We ran DFT-r2SCAN on Sr2Nb2O7 (C2/m) and found that its elastic constant (C44) is 35.9 GPa, its elastic constant (C55) is 35.4 GPa, its elastic constant (C66) is 22.4 GPa, its elastic constant (C15) is -12.7 GPa, its elastic constant (C25) is 15.8 GPa and its elastic constant (C35) is -0.8 GPa. We ran r2SCAN+rVV10 on MnTi2Se6 (#12) and found that its elastic constant (C46) is 13.6 GPa. When PbIn2S4 (Pnma) is calculated with DFT-r2SCAN, the elastic constant (C11) is 70.9 GPa, the elastic constant (C12) is 37.4 GPa, the elastic constant (C13) is 49.7 GPa, the elastic constant (C22) is 119 GPa, the elastic constant (C23) is 60.5 GPa and the elastic constant (C33) is 114 GPa. When YSc3S4 (#65) is calculated with DFT-r2SCAN, the elastic constant (C11) is 176 GPa, the elastic constant (C12) is 31.9 GPa, the elastic constant (C13) is 104 GPa, the elastic constant (C22) is 250 GPa, the elastic constant (C23) is 32.0 GPa and the elastic constant (C33) is 175 GPa. When CaIn2Te4 (#66) is calculated with r2SCAN+rVV10, the elastic constant (C11) is 73.8 GPa, the elastic constant (C12) is 16.8 GPa, the elastic constant (C13) is 15.3 GPa, the elastic constant (C22) is 46.7 GPa, the elastic constant (C23) is 14.9 GPa and the elastic constant (C33) is 53.6 GPa. We ran r2SCAN+rVV10 on Y7FeI12 (#148) and found that its elastic constant (C15) is -0.5 GPa. When Ta2PtSe4S2 (#12) is calculated with r2SCAN+rVV10, the elastic constant (C11) is 43.1 GPa, the elastic constant (C12) is 11.0 GPa, the elastic constant (C13) is 21.0 GPa, the elastic constant (C22) is 171 GPa, the elastic constant (C23) is 30.4 GPa and the elastic constant (C33) is 166 GPa. When Y2NiIr2 (#71) is calculated with DFT-r2SCAN, the elastic constant (C44) is 25.8 GPa, the elastic constant (C55) is 26.8 GPa and the elastic constant (C66) is 52.5 GPa. When Al5C3N (#186) is calculated with DFT-r2SCAN, the elastic constant (C11) is 354 GPa, the elastic constant (C12) is 120 GPa, the elastic constant (C13) is 61.4 GPa, the elastic constant (C33) is 394 GPa and the elastic constant (C44) is 111 GPa. We ran r2SCAN+rVV10 on C16H20N10O8Zn (P-1) and found that its elastic constant (C11) is 16.5 GPa, its elastic constant (C12) is 11.1 GPa, its elastic constant (C13) is 12.1 GPa, its elastic constant (C22) is 35.5 GPa, its elastic constant (C23) is 17.1 GPa and its elastic constant (C33) is 39.7 GPa. We ran r2SCAN+U on Zn2Ta2VO8 (#15) and found that its elastic constant (C44) is 70.0 GPa, its elastic constant (C55) is 52.0 GPa, its elastic constant (C66) is 32.0 GPa, its elastic constant (C15) is -1.9 GPa, its elastic constant (C25) is 8.6 GPa and its elastic constant (C35) is -7.6 GPa. We ran DFT-r2SCAN on VMoAs4 (Cm) and found that its elastic constant (C11) is 299 GPa, its elastic constant (C12) is 66.2 GPa, its elastic constant (C13) is 64.5 GPa, its elastic constant (C22) is 228 GPa, its elastic constant (C23) is 88.6 GPa and its elastic constant (C33) is 252 GPa. When Rb2YbCdAs2 (#115) is calculated with r2SCAN+rVV10, the elastic constant (C11) is 59.0 GPa, the elastic constant (C12) is 15.5 GPa, the elastic constant (C13) is 16.5 GPa, the elastic constant (C33) is 41.6 GPa, the elastic constant (C44) is 9.4 GPa and the elastic constant (C66) is 26.3 GPa. We ran r2SCAN+rVV10 on Cr2ZrTe4 (#12) and found that its elastic constant (C44) is 30.8 GPa, its elastic constant (C55) is 32.5 GPa, its elastic constant (C66) is 39.7 GPa, its elastic constant (C15) is -4.2 GPa, its elastic constant (C25) is 4.1 GPa and its elastic constant (C35) is 11.8 GPa. We ran DFT-r2SCAN on V2Mo3Cr2 (#12) and found that its elastic constant (C11) is 364 GPa, its elastic constant (C12) is 86.4 GPa, its elastic constant (C13) is 97.0 GPa, its elastic constant (C22) is 379 GPa, its elastic constant (C23) is 73.0 GPa and its elastic constant (C33) is 313 GPa. When CdZn4Se5 (#119) is calculated with DFT-r2SCAN, the elastic constant (C11) is 104 GPa, the elastic constant (C12) is 30.4 GPa, the elastic constant (C13) is 51.8 GPa, the elastic constant (C33) is 85.7 GPa, the elastic constant (C44) is 34.5 GPa and the elastic constant (C66) is 16.0 GPa. We ran r2SCAN+U on ZnNiAs2O7 (P21/c) and found that its elastic constant (C44) is 53.8 GPa, its elastic constant (C55) is 36.3 GPa, its elastic constant (C66) is 51.2 GPa, its elastic constant (C15) is -19.0 GPa, its elastic constant (C25) is -13.6 GPa and its elastic constant (C35) is -13.7 GPa. We ran r2SCAN+rVV10 on C6H12Cl6N8O2P6 (#2) and found that its elastic constant (C24) is 3.1 GPa, its elastic constant (C25) is 1.2 GPa, its elastic constant (C26) is 1.4 GPa, its elastic constant (C34) is -1.8 GPa, its elastic constant (C35) is -2.2 GPa and its elastic constant (C36) is -0.6 GPa. We ran r2SCAN+rVV10 on CaYCuTe2Se (#63) and found that its elastic constant (C11) is 103 GPa, its elastic constant (C12) is 34.6 GPa, its elastic constant (C13) is 25.1 GPa, its elastic constant (C22) is 87.9 GPa, its elastic constant (C23) is 33.8 GPa and its elastic constant (C33) is 93.8 GPa. We ran r2SCAN+rVV10 on Ba2AlTe4 (#11) and found that its elastic constant (C46) is -0.7 GPa. We ran DFT-r2SCAN on Rh2TaIn (#139) and found that its elastic constant (C11) is 272 GPa, its elastic constant (C12) is 196 GPa, its elastic constant (C13) is 185 GPa, its elastic constant (C33) is 331 GPa, its elastic constant (C44) is 89.9 GPa and its elastic constant (C66) is 147 GPa. When HfZrCo2Zn (Imm2) is calculated with DFT-r2SCAN, the elastic constant (C44) is 32.8 GPa, the elastic constant (C55) is 59.5 GPa and the elastic constant (C66) is 61.5 GPa. We ran r2SCAN+U on CoF2 (#62) and found that its elastic constant (C44) is 31.5 GPa, its elastic constant (C55) is 15.1 GPa and its elastic constant (C66) is 36.6 GPa. When Sr2LaPd4Ge4 (#71) is calculated with DFT-r2SCAN, the elastic constant (C44) is 37.8 GPa, the elastic constant (C55) is 34.7 GPa and the elastic constant (C66) is 30.6 GPa. We ran DFT-r2SCAN on Y3RhPt2Zn3 (P-62m) and found that its elastic constant (C11) is 148 GPa, its elastic constant (C12) is 86.0 GPa, its elastic constant (C13) is 94.1 GPa, its elastic constant (C33) is 141 GPa and its elastic constant (C44) is 42.4 GPa. When Cs4LaAc3S8 (R-3m) is calculated with r2SCAN+rVV10, the elastic constant (C11) is 72.9 GPa, the elastic constant (C12) is 23.6 GPa, the elastic constant (C13) is 24.6 GPa, the elastic constant (C33) is 62.6 GPa, the elastic constant (C44) is 21.0 GPa and the elastic constant (C14) is -8.3 GPa. When BaZrS3 (#221) is calculated with r2SCAN+rVV10, the elastic constant (C11) is 164 GPa, the elastic constant (C12) is 38.6 GPa and the elastic constant (C44) is 34.8 GPa. When TaNbO4 (#12) is calculated with DFT-r2SCAN, the elastic constant (C44) is 39.9 GPa, the elastic constant (C55) is 52.3 GPa, the elastic constant (C66) is 54.7 GPa, the elastic constant (C15) is -2.4 GPa, the elastic constant (C25) is 2.0 GPa and the elastic constant (C35) is -6.1 GPa. We ran DFT-r2SCAN on Ca3Al3N5 (#2) and found that its elastic constant (C11) is 240 GPa, its elastic constant (C12) is 89.0 GPa, its elastic constant (C13) is 57.6 GPa, its elastic constant (C22) is 196 GPa, its elastic constant (C23) is 94.1 GPa and its elastic constant (C33) is 208 GPa. We ran DFT-r2SCAN on BiPdO3 (#11) and found that its elastic constant (C46) is -9.5 GPa. We ran DFT-r2SCAN on Ti3IrO (#63) and found that its elastic constant (C44) is 67.8 GPa, its elastic constant (C55) is 114 GPa and its elastic constant (C66) is 112 GPa. We ran DFT-r2SCAN on RhAsS (#29) and found that its elastic constant (C11) is 337 GPa, its elastic constant (C12) is 63.3 GPa, its elastic constant (C13) is 65.3 GPa, its elastic constant (C22) is 338 GPa, its elastic constant (C23) is 62.5 GPa and its elastic constant (C33) is 340 GPa.